In2TeS2 (Imm2) | PBE | cell volume V: 310.0 Å³ | number of atoms in the cell: 10
Cs2UO4 (I4/mmm) | r²SCAN | cell volume V: 290.3 Å³ | number of atoms in the cell: 14
fcc Cu | PBEsol | cell volume V: 45.21 Å³ | number of atoms in the cell: 4 | volume per atom: 11.30 Å³
BaPb2AtF5 (P4/nmm) | r²SCAN | cell volume V (Z = 2): 374.6 Å³ | volume per atom: 20.81 Å³